Simulation summary

tetragonal BaCe₂FeS₅ (No. 140)
functional: r2SCAN
mean Bader charge (Ba): 1.53 e
mean Bader charge (Ce): 1.85 e
mean Bader charge (Fe): 1.03 e
mean Bader charge (S): -1.25 e

TiVMo2N2 (Imm2)
functional: vdW-DF
formation energy: -0.85 eV/atom

BaCu2SnSe4 (Ama2)
functional: r2SCAN+rVV10
elastic constant (C44): 19.3 GPa
elastic constant (C55): 23.4 GPa
elastic constant (C66): 21.9 GPa

monoclinic Zn₂Sn₂SbAs₃ (No. 5)
functional: r2SCAN+SOC
remark: The undoped crystal's own electrons and holes change the coefficient by 10 μV/K or more up to 10¹⁸ per cm³ at 300 K, up to 10¹⁹ at 600 K and up to 10¹⁹ at 900 K, and the second set's often at heavier doping and lower temperature too. Those values, of which some even have their sign reversed, hang on the gap, and on giving electrons and holes the same relaxation time. r2SCAN usually makes a gap too narrow. HSE06 gives these bands a gap of 0.46 eV
undoped conductivity over relaxation time (best conducting, 300 K): 0.13 ×10¹⁸ per Ω m s
undoped conductivity over relaxation time (best conducting, 600 K): 0.69 ×10¹⁸ per Ω m s
undoped conductivity over relaxation time (best conducting, 900 K): 1.6 ×10¹⁸ per Ω m s
undoped conductivity over relaxation time (second, 300 K): 0.093 ×10¹⁸ per Ω m s
undoped conductivity over relaxation time (second, 600 K): 0.51 ×10¹⁸ per Ω m s
undoped conductivity over relaxation time (second, 900 K): 1.3 ×10¹⁸ per Ω m s

monoclinic RbCr₅Te₈ (No. 12)
functional: r2SCAN+rVV10
magnetisation: 0.46 T
spin polarisation at Fermi level: 98 %

cubic ZnS(110) with an AlP(110) overlayer
functional: r2SCAN+rVV10 with dielectric-dependent hybrid r2SCAN band edges
remark: this method missed its lab check
conduction offset (film less substrate): -0.50 eV

ScAl2B28 (P1)
functional: r2SCAN
elastic constant (C45): 9.1 GPa
elastic constant (C46): -0.1 GPa
elastic constant (C56): 20.4 GPa

monoclinic C₈H₅FeNO₂S (No. 11)
functional: HSE06
computed least direct gap: 4.08 eV
computed band gap with spin-orbit coupling: 4.08 eV

hexagonal In₂TeSe (No. 187)
functional: HSE06+SOC
undoped Seebeck coefficient (300 K): -329 μV/K
undoped Seebeck coefficient (600 K): -192 μV/K
undoped Seebeck coefficient (900 K): -145 μV/K

monoclinic Ca₂Ga₂Ge (No. 12)
functional: r2SCAN
mean Bader charge (Ca): 1.33 e
mean Bader charge (Ga): -0.81 e
mean Bader charge (Ge): -1.04 e

tetragonal TlFe(PO₄)₂ (No. 119)
functional: r2SCAN+U
volume: 10.9 Å³/atom

trigonal Cr₃TeBr₇ (No. 156)
functional: r2SCAN+U+rVV10 shifted to the HSE06 gap
refractive index at long wavelengths: 2.37
electronic permittivity: 5.59
refractive index at 589 nm: 2.67
birefringence at long wavelengths: 0.123
birefringence at 589 nm: 0.205
onset of direct absorption at 1 per μm: 2.40 eV